First-principles data

At the r2SCAN+rVV10 level, tetragonal AgCuHgSiTe4 in #82 shows a unit cell volume (Z = 2) of 467.4 Å³. At the DFT (LDA) level, orthorhombic Sc2C in #58 shows a unit cell volume (Z = 2) of 95.92 Å³. According to DFT (r2SCAN), anatase-type SnO2 in #141 has a unit cell volume of 164.0 Å³ and a number of atoms in the cell of 12. At the DFT (r2SCAN) level, tetragonal MgBeSn2As4 in #82 shows a unit cell volume (16 atoms) of 397.3 Å³. At the DFT (r2SCAN) level, eta2-CuAl shows a unit cell volume (20 atoms) of 273.0 Å³ and a volume per atom of 13.65 Å³. According to DFT (r2SCAN), orthorhombic Ca3SnH2 in #63 has a unit cell volume (Z = 4) of 526.3 Å³. According to DFT (r2SCAN), monoclinic Ga2TiO2 in #10 has a unit cell volume of 594.8 Å³, a number of formula units Z of 8 and a volume per atom of 14.87 Å³. According to DFT (r2SCAN), rhombohedral ThWOs2 in #166 has a unit cell volume (hexagonal axes) of 681.8 Å³, a number of atoms in the cell of 36 and a volume per atom of 18.94 Å³. According to DFT (r2SCAN), orthorhombic Pt2Au3Al10 in #71 has a unit cell volume (Z = 2) of 532.5 Å³ and a volume per atom of 17.75 Å³. At the rVV10 level, HfTaS2Se2 in Cm shows a unit cell volume (12 atoms) of 271.4 Å³. At the N12 level, BaCaAl4Se4Te4 in C222 shows a unit cell volume of 834.5 Å³ and a number of atoms in the cell of 28. At the HSE06+D3 level, monoclinic In(SeO4)(OH) in #14 shows a unit cell volume of 403.5 Å³, a number of atoms in the cell of 32 and a volume per atom of 12.61 Å³. According to DFT-PBEsol, MgTiAu2 in P63/mmc has a unit cell volume (Z = 2) of 141.8 Å³. According to r2SCAN+SOC, rhombohedral Pb7S5Se2 in #166 has a unit cell volume (hexagonal axes, Z = 3) of 1145 Å³. At the DFT (r2SCAN) level, monoclinic Cu3Al2(SeO3)6 in #14 shows a unit cell volume of 741.2 Å³ and a number of atoms in the cell of 58. At the DFT (r2SCAN) level, monoclinic NaLuW2O8 in #3 shows a unit cell volume of 149.0 Å³ and a number of formula units Z of 1.